Calculated properties

According to r2SCAN+rVV10, Ag5AsSe4Cl2 [Amm2] has an electrons per atom (filled shells, Ag 4d) of 9.9, a band centre from the valence band top (filled shells, Ag 4d) of -3.07 eV, an electrons per atom (filled shells, As 4s) of 1.5, a band centre from the valence band top (filled shells, As 4s) of -12.43 eV, an electrons per atom (filled shells, As 4p) of 2.9 and an electrons per atom (filled shells, Se 4p) of 4.6.

At the DFT (r2SCAN) level, Pr3UO6Cl3 [P63/m, no. 176] shows an electrons per atom (filled shells, O 2p) of 4.7, a band centre from the valence band top (filled shells, O 2p) of -2.61 eV, an electrons per atom (filled shells, Cl 3p) of 5.4 and a band centre from the valence band top (filled shells, Cl 3p) of -2.49 eV.

At the r2SCAN+rVV10 level, hexagonal antiperovskite Ba3SbN shows an electrons per atom (filled shells, N 2p) of 4.7 and a band centre from the valence band top (filled shells, N 2p) of -1.23 eV.

At the DFT (r2SCAN) level, Eu2MnH6 [Fm-3m] shows an electrons per atom (filled shells, H 1s) of 1.1 and a band centre from the valence band top (filled shells, H 1s) of -4.68 eV.

At the DFT (r2SCAN) level, Ca4MgZn [F-43m] shows an electrons per atom (filled shells, Zn 3d) of 10 and a band centre from the Fermi level (filled shells, Zn 3d) of -7.30 eV.

At the r2SCAN+rVV10 level, RbLaGeSe4 [P21, no. 4] shows an electrons per atom (filled shells, Rb 4p) of 6.0, a band centre from the valence band top (filled shells, Rb 4p) of -10.45 eV, an electrons per atom (filled shells, La 5d) of 1.7, an electrons per atom (filled shells, La 4f) of 0.2, a band centre from the valence band top (filled shells, La 4f) of -1.08 eV and an electrons per atom (filled shells, Ge 4s) of 1.2.

At the DFT (r2SCAN) level, HfTiSnC [P63mc] shows an electrons per atom (filled shells, Hf 5d) of 3.0, an electrons per atom (filled shells, Ti 3d) of 2.8, a band centre from the Fermi level (filled shells, Ti 3d) of -2.57 eV, an electrons per atom (filled shells, Sn 5s) of 1.4, a band centre from the Fermi level (filled shells, Sn 5s) of -7.83 eV and an electrons per atom (filled shells, Sn 5p) of 2.8.

At the DFT (r2SCAN) level, Th5Pb4 [P63/mcm] shows an electrons per atom (filled shells, Th 6d) of 2.9, a band centre from the Fermi level (filled shells, Th 6d) of -1.56 eV, an electrons per atom (filled shells, Th 5f) of 0.4, a band centre from the Fermi level (filled shells, Th 5f) of -1.06 eV, an electrons per atom (filled shells, Pb 6s) of 1.4 and a band centre from the Fermi level (filled shells, Pb 6s) of -8.55 eV.

According to r2SCAN+rVV10, Sr3In2P4 [C2/c, no. 15] has an electrons per atom (filled shells, In 5s) of 1.0, a band centre from the valence band top (filled shells, In 5s) of -6.52 eV, an electrons per atom (filled shells, In 5p) of 1.9, an electrons per atom (filled shells, P 3p) of 4.4 and a band centre from the valence band top (filled shells, P 3p) of -1.96 eV.

At the DFT (r2SCAN) level, La3Pt4Ge2 [C2/m, no. 12] shows an electrons per atom (filled shells, La 5d) of 2.0, a band centre from the Fermi level (filled shells, La 5d) of -2.73 eV, an electrons per atom (filled shells, La 4f) of 0.2, a band centre from the Fermi level (filled shells, La 4f) of -2.02 eV, an electrons per atom (filled shells, Pt 5d) of 9.0 and a band centre from the Fermi level (filled shells, Pt 5d) of -3.30 eV.

According to DFT (r2SCAN), La3AgSn2 [Pnma, no. 62] has an electrons per atom (filled shells, Sn 5s) of 1.4, a band centre from the Fermi level (filled shells, Sn 5s) of -7.24 eV, an electrons per atom (filled shells, Sn 5p) of 3.1 and a band centre from the Fermi level (filled shells, Sn 5p) of -1.70 eV.

At the DFT (r2SCAN) level, ZrNi9Zn2 [P4/mmm, no. 123] shows an electrons per atom (filled shells, Zr 4d) of 3.3, a band centre from the Fermi level (filled shells, Zr 4d) of -3.04 eV, an electrons per atom (filled shells, Ni 3d) of 8.9, a band centre from the Fermi level (filled shells, Ni 3d) of -1.87 eV, an electrons per atom (filled shells, Zn 3d) of 10 and a band centre from the Fermi level (filled shells, Zn 3d) of -7.17 eV.

According to DFT (r2SCAN), Cu2CoGa [P4/mmm, no. 123] has an electrons per atom (filled shells, Ga 4p) of 2.7 and a band centre from the Fermi level (filled shells, Ga 4p) of -4.35 eV.

At the DFT (r2SCAN) level, CaScNpO6 [P-31c, no. 163] shows an electrons per atom (filled shells, O 2p) of 4.7 and a band centre from the valence band top (filled shells, O 2p) of -2.01 eV.

At the r2SCAN+U level, Ba2BiPuO6 [C2/m, no. 12] shows an electrons per atom (filled shells, Pu 6d) of 1.7, a band centre from the valence band top (filled shells, Pu 6d) of -3.40 eV, an electrons per atom (filled shells, Pu 5f) of 4.7, a band centre from the valence band top (filled shells, Pu 5f) of -1.76 eV, an electrons per atom (filled shells, O 2p) of 5.0 and a band centre from the valence band top (filled shells, O 2p) of -2.46 eV.

At the r2SCAN+U level, Ca2LaUO6 [Pc, no. 7] shows an electrons per atom (filled shells, La 5d) of 1.2, a band centre from the valence band top (filled shells, La 5d) of -3.40 eV, an electrons per atom (filled shells, La 4f) of 0.2, a band centre from the valence band top (filled shells, La 4f) of -2.65 eV, an electrons per atom (filled shells, U 6d) of 1.6 and a band centre from the valence band top (filled shells, U 6d) of -4.00 eV.

At the r2SCAN+rVV10 level, MnPt3Se8 [R-3m, no. 166] shows an electrons per atom (filled shells, Mn 3d) of 5.3, a band centre from the valence band top (filled shells, Mn 3d) of -3.55 eV, an electrons per atom (filled shells, Pt 5d) of 8.4, a band centre from the valence band top (filled shells, Pt 5d) of -4.19 eV, an electrons per atom (filled shells, Se 4p) of 4.3 and a band centre from the valence band top (filled shells, Se 4p) of -3.38 eV.

At the DFT (r2SCAN) level, Na3PdGa3O8 [R-3m, no. 166] shows an electrons per atom (filled shells, O 2p) of 5.0 and a band centre from the valence band top (filled shells, O 2p) of -2.33 eV.

According to DFT (r2SCAN), LaSc6Zr2 [P-6m2, no. 187] has an electrons per atom (filled shells, La 5d) of 2.7, a band centre from the Fermi level (filled shells, La 5d) of -1.10 eV, an electrons per atom (filled shells, La 4f) of 0.1, a band centre from the Fermi level (filled shells, La 4f) of -0.56 eV, an electrons per atom (filled shells, Sc 3d) of 1.8 and a band centre from the Fermi level (filled shells, Sc 3d) of -0.89 eV.

At the DFT (r2SCAN) level, Y8CoIn3 [P63mc, no. 186] shows an electrons per atom (filled shells, In 5p) of 2.6 and a band centre from the Fermi level (filled shells, In 5p) of -1.73 eV.

At the DFT (r2SCAN) level, AgGaAl [C2/m, no. 12] shows an electrons per atom (filled shells, Ag 4d) of 9.8, a band centre from the Fermi level (filled shells, Ag 4d) of -5.58 eV, an electrons per atom (filled shells, Ga 4s) of 1.2, a band centre from the Fermi level (filled shells, Ga 4s) of -6.00 eV, an electrons per atom (filled shells, Ga 4p) of 2.1 and a band centre from the Fermi level (filled shells, Ga 4p) of -4.04 eV.

According to DFT (r2SCAN), Ba2Pt3Ge5 [Ibam, no. 72] has an electrons per atom (filled shells, Ba 5p) of 6.0, a band centre from the Fermi level (filled shells, Ba 5p) of -13.23 eV, an electrons per atom (filled shells, Pt 5d) of 9.0, a band centre from the Fermi level (filled shells, Pt 5d) of -3.58 eV, an electrons per atom (filled shells, Ge 4s) of 1.6 and a band centre from the Fermi level (filled shells, Ge 4s) of -8.50 eV.

According to r2SCAN+rVV10, Li2Cu2PaTe4 [C2/m, no. 12] has an electrons per atom (filled shells, Cu 3d) of 9.8, a band centre from the valence band top (filled shells, Cu 3d) of -3.14 eV, an electrons per atom (filled shells, Pa 6d) of 2.9, an electrons per atom (filled shells, Pa 5f) of 1.8, a band centre from the valence band top (filled shells, Pa 5f) of -1.28 eV and an electrons per atom (filled shells, Te 5s) of 1.7.

At the DFT (r2SCAN) level, FeNiRh [Imm2, no. 44] shows an electrons per atom (filled shells, Fe 3d) of 6.5, a band centre from the Fermi level (filled shells, Fe 3d) of -3.70 eV, an electrons per atom (filled shells, Ni 3d) of 8.7, a band centre from the Fermi level (filled shells, Ni 3d) of -2.48 eV, an electrons per atom (filled shells, Rh 4d) of 8.4 and a band centre from the Fermi level (filled shells, Rh 4d) of -2.89 eV.